First-principles data

Calculations on Ti6In2O [P-3m1] with r2SCAN yield an energy of formation of -0.8 eV/atom.
Calculations on Cd5SeTe4 [I-4] with LDA yield an energy of formation of -0.4 eV/atom.
Calculations on Mn2Al [Cmcm] with r2SCAN yield an energy of formation of -0.2 eV/atom.
With LDA, we obtain for Cd5Hg3S8 [P3m1] (remark: doubtful: it includes the strain energy of another functional's geometry) an energy of formation of -0.5 eV/atom.
Calculations on GaAl2P2As [Imm2] with r2SCAN yield an energy of formation of -0.6 eV/atom.
With r2SCAN+U, we obtain for Na6Cu9(PO4)8 [P-1] an energy of formation of -2.0 eV/atom.
Calculations on VAsP [C2/m] with r2SCAN yield an energy of formation of -0.5 eV/atom.
Calculations on chalcopyrite CdSiSb2 with HSE06 yield an energy of formation of 0.0 eV/atom.
With r2SCAN+D3(BJ), we obtain for Cs2SnCl3Br [I4mm] (remark: doubtful: it includes the strain energy of another functional's geometry) an energy of formation of -1.8 eV/atom.
With r2SCAN, we obtain for half-Heusler NaMgP [F-43m] an energy of formation of -0.7 eV/atom.
With PBEsol, we obtain for the Cu-In compound CuIn3 [Pm-3m] an energy of formation of 0.2 eV/atom.
With r2SCAN+rVV10, we obtain for Hg3MnS4 [Pmn21] an energy of formation of -0.4 eV/atom.
With LDA, we obtain for Mg2SiTe4 [I-42m] an energy of formation of -0.4 eV/atom.
With r2SCAN, we obtain for scandium niobium carbide (ScNb5C6) [C2/m] an energy of formation of -0.7 eV/atom.
Calculations on TlCdTeCl [P3m1] with r2SCAN+rVV10 yield an energy of formation of -0.8 eV/atom.
With r2SCAN, we obtain for MgCr2O4 [Fd-3m] an energy of formation of -2.6 eV/atom. As measured, it has a formation enthalpy of -1784.1 kJ/mol (298 K).
Calculations on copper beryllium sulfide (Cu3BeS4) [I-42m] with r2SCAN yield an energy of formation of -0.5 eV/atom.
With r2SCAN, we obtain for Mg5ZnO6 [C2/m] an energy of formation of -2.7 eV/atom.
With SCAN+rVV10, we obtain for Cs4CuAu2Ag [Pmm2] (remark: doubtful: it includes the strain energy of another functional's geometry) an energy of formation of -0.1 eV/atom.
With r2SCAN, we obtain for ScIr2Si2 [I4/mmm] an energy of formation of -1.1 eV/atom.
With r2SCAN, we obtain for yttrium scandium silicide (Y2Sc3Si4) [Pnma] an energy of formation of -0.9 eV/atom.
With r2SCAN, we obtain for a randomly mixed alloy of Mn0.5Cr0.5Au4 [I4/m] an energy of formation of -0.1 eV/atom.
Calculations on SmErNCl3 [C2/m] with r2SCAN+rVV10 yield an energy of formation of -2.5 eV/atom.
Calculations on ScOsGe [P-62m] with r2SCAN yield an energy of formation of -0.7 eV/atom.